r²SCAN with HSE06's shift run on glassy ZnO-HfO₂-SnO₂-In₂O₃ (18.3 mol% HfO₂, 17.2 mol% SnO₂ and 7.5 mol% In₂O₃, balance ZnO) (remark: a learned potential made the glass) finished: refractive index at 633 nm = 2.064
r²SCAN shifted to the HSE06 gap run on BaIrTeO6 [P312] finished: n(0) = 2.08, optical dielectric constant = 4.32, refractive index at 589 nm = 2.18, optical birefringence (λ → ∞) = 0.243, Δn(589 nm) = 0.405, direct-transition absorption onset at α = 1 × 10⁴ cm⁻¹ = 1.86 eV
DFT-r2SCAN run on BaCaZnF6 [Imma] finished: electron–LO-phonon coupling constant αe = 5.08, e⁻ polaron binding energy = 212 meV, electron polaron effective mass = 2.2 m_e, αh = 11.4, mean LO phonon frequency ωLO = 39 meV
DFT-r2SCAN run on AlSiO₃(OH) [P2₁/c, monoclinic], calculated at 300 K finished: a-axis phonon thermal conductivity κph = 12 W/(m·K), b-axis lattice thermal conductivity = 13 W/(m·K), κL along c = 21 W/(m·K)